Simulation summary

Task: estimate the r²SCAN+U+rVV10 result for Fr2LiMoBr6 [Fm-3m, No. 225].
Answer: average net Bader charge per Fr atom 0.86 e, average net Bader charge per Li atom 0.92 e, average net Bader charge per Mo atom 1.57 e and average net Bader charge per Br atom -0.70 e

Task: estimate the r²SCAN result for Rb2C2O4 (rubidium oxalate) [P21/c, No. 14].
Answer: average net Bader charge per Rb atom 0.89 e, average net Bader charge per C atom 1.71 e and average net Bader charge per O atom -1.30 e

Q: What does r²SCAN give for Li3BaP2 [C2/m, No. 12]?
A: The average net Bader charge per Li atom is 0.86 e, the average net Bader charge per Ba atom is 1.27 e and the average net Bader charge per P atom is -1.92 e.

Task: estimate the r²SCAN result for ScPd5Ga [P4/mmm, No. 123].
Answer: average net Bader charge per Sc atom 1.67 e, average net Bader charge per Pd atom -0.46 e and average net Bader charge per Ga atom 0.63 e

Q: What does r²SCAN give for Ca2SnO2S2 [C2/m, No. 12]?
A: The average net Bader charge per Ca atom is 1.58 e, the average net Bader charge per Sn atom is 2.09 e, the average net Bader charge per O atom is -1.36 e and the average net Bader charge per S atom is -1.26 e.

Task: estimate the r²SCAN result for AgBiF4 [I41md, No. 109].
Answer: average net Bader charge per Ag atom 0.81 e, average net Bader charge per Bi atom 2.25 e and average net Bader charge per F atom -0.76 e

Task: estimate the r²SCAN+rVV10 result for C22H13BrO3 [P-1, No. 2].
Answer: average net Bader charge per C atom 0.12 e, average net Bader charge per H atom 0.07 e, average net Bader charge per O atom -1.18 e and average net Bader charge per Br atom -0.04 e

Task: estimate the r²SCAN+rVV10 result for Gd2SnI2 [P-3m1, No. 164].
Answer: average net Bader charge per Gd atom 1.62 e, average net Bader charge per Sn atom -1.84 e and average net Bader charge per I atom -0.70 e

Q: What does r²SCAN+rVV10 give for CuSe3I [R-3m, No. 166]?
A: The average net Bader charge per Cu atom is 0.41 e, the average net Bader charge per Se atom is 0.00 e and the average net Bader charge per I atom is -0.41 e.

Task: estimate the r²SCAN+rVV10 result for Na2SrNpTe4 [P2/m, No. 10].
Answer: average net Bader charge per Na atom 0.86 e, average net Bader charge per Sr atom 1.45 e, average net Bader charge per Np atom 1.74 e and average net Bader charge per Te atom -1.23 e

Task: estimate the r²SCAN result for Na2Sn(PO4)2 [P-3, No. 147].
Answer: average net Bader charge per Na atom 0.91 e, average net Bader charge per Sn atom 2.74 e, average net Bader charge per P atom 3.88 e and average net Bader charge per O atom -1.54 e

Q: What does r²SCAN+rVV10 give for Rb4YAc3Se8 [R-3m, No. 166]?
A: The average net Bader charge per Rb atom is 0.79 e, the average net Bader charge per Y atom is 2.00 e, the average net Bader charge per Ac atom is 2.00 e and the average net Bader charge per Se atom is -1.40 e.

Task: estimate the r²SCAN+rVV10 result for NaCmCl4 [P-1].
Answer: average net Bader charge per Na atom 0.90 e, mean net atomic charge of curium from Bader analysis 2.07 e and average net Bader charge per Cl atom -0.74 e

Task: estimate the r²SCAN result for ScZr2Ni4Ge2Si2 [Immm].
Answer: average net Bader charge per Sc atom 1.53 e, average net Bader charge per Zr atom 1.64 e, average net Bader charge per Ni atom -0.54 e, average net Bader charge per Ge atom -1.10 e and average net Bader charge per Si atom -0.22 e

Task: estimate the r²SCAN result for ScHf2Ir9 [P4/mmm, No. 123].
Answer: average net Bader charge per Sc atom 1.64 e, average net Bader charge per Hf atom 1.90 e and average net Bader charge per Ir atom -0.60 e

Task: estimate the r²SCAN result for La2Zn2Si [C2/m, No. 12].
Answer: average net Bader charge per La atom 1.31 e, average net Bader charge per Zn atom -0.72 e and average net Bader charge per Si atom -1.19 e

Q: What does r²SCAN+rVV10 give for C13H11ClF3NO2 [P-1, No. 2]?
A: The average net Bader charge per C atom is 0.39 e, the average net Bader charge per H atom is 0.07 e, the average net Bader charge per O atom is -1.22 e, the average net Bader charge per N atom is -1.27 e, the average net Bader charge per Cl atom is -0.17 e and the average net Bader charge per F atom is -0.68 e.

Q: What does r²SCAN give for CuCoS2 [P21/m]?
A: The average net Bader charge per Cu atom is 0.40 e, the average net Bader charge per Co atom is 0.82 e and the average net Bader charge per S atom is -0.61 e.

Task: estimate the r²SCAN+rVV10 result for C12H16CaN12O16Rb2 [C2/m].
Answer: average net Bader charge per Rb atom 0.91 e, average net Bader charge per Ca atom 1.66 e, average net Bader charge per C atom 1.97 e, average net Bader charge per O atom -1.27 e, average net Bader charge per N atom -1.34 e and average net Bader charge per H atom 0.58 e

Q: What does r²SCAN give for Sc3Fe [Pnma, No. 62]?
A: The average net Bader charge per Fe atom is -2.81 e.

Task: estimate the r²SCAN result for SmCrS3 [Pnma, No. 62].
Answer: average net Bader charge per Sm atom 1.95 e, average net Bader charge per Cr atom 1.39 e and average net Bader charge per S atom -1.12 e

Q: What does r²SCAN+rVV10 give for C10H24CdCl2N4S2 [P-1, No. 2]?
A: The average net Bader charge per N atom is -1.27 e, the average net Bader charge per H atom is 0.14 e, the average net Bader charge per Cd atom is 1.24 e, the average net Bader charge per C atom is 0.15 e, the average net Bader charge per S atom is 0.17 e and the average net Bader charge per Cl atom is -0.73 e.

Q: What does r²SCAN+U give for Cs3PuBr6 [P21/c, No. 14]?
A: The average net Bader charge per Cs atom is 0.86 e, the average net Bader charge per Pu atom is 1.96 e and the average net Bader charge per Br atom is -0.76 e.

Q: What does r²SCAN give for LaAu3Al [P63/mmc, No. 194]?
A: The average net Bader charge per La atom is 1.74 e, the average net Bader charge per Au atom is -1.22 e and the average net Bader charge per Al atom is 1.93 e.

Q: What does r²SCAN give for Y3Au4Al7 [C2/m, No. 12]?
A: The average net Bader charge per Y atom is 1.68 e, the average net Bader charge per Au atom is -3.09 e and the average net Bader charge per Al atom is 1.05 e.

Task: estimate the r²SCAN result for LiMgPtGe [F-43m, No. 216].
Answer: average net Bader charge per Li atom 0.86 e, average net Bader charge per Mg atom 1.60 e, average net Bader charge per Pt atom -2.07 e and average net Bader charge per Ge atom -0.39 e

Q: What does r²SCAN+rVV10 give for C6H7ClO3 [Pnma, No. 62]?
A: The average net Bader charge per C atom is 0.43 e, the average net Bader charge per H atom is 0.26 e, the average net Bader charge per O atom is -1.20 e and the average net Bader charge per Cl atom is -0.75 e.

Q: What does r²SCAN give for Ca6Ag2P [P21/c]?
A: The average net Bader charge per Ca atom is 1.19 e, the average net Bader charge per Ag atom is -2.49 e and the average net Bader charge per P atom is -2.19 e.

Task: estimate the r²SCAN+rVV10 result for CsLaTiS4 [P212121, No. 19].
Answer: average net Bader charge per Cs atom 0.84 e, average net Bader charge per La atom 1.94 e, average net Bader charge per Ti atom 1.77 e and average net Bader charge per S atom -1.14 e

Q: What does r²SCAN+rVV10 give for Ba6P2NBr3 [C2/m, No. 12]?
A: The average net Bader charge per Ba atom is 1.36 e, the average net Bader charge per P atom is -1.86 e, the average net Bader charge per N atom is -1.89 e and the average net Bader charge per Br atom is -0.84 e.

Task: estimate the r²SCAN+U result for Cs3Li2UCl9 [P-3m1, No. 164].
Answer: average net Bader charge per Cs atom 0.88 e, average net Bader charge per Li atom 0.91 e, average net Bader charge per U atom 2.41 e and average net Bader charge per Cl atom -0.76 e

Q: What does r²SCAN+U give for NaAg2CrCl6 [P21/c, No. 14]?
A: The average net Bader charge per Na atom is 0.89 e, the average net Bader charge per Ag atom is 0.64 e, the average net Bader charge per Cr atom is 1.67 e and the average net Bader charge per Cl atom is -0.64 e.